First-principles data

When In2NSb (P3m1) is calculated with PBEsol, the unit-cell volume is 264.3 Å³ and the number of atoms in the cell is 12.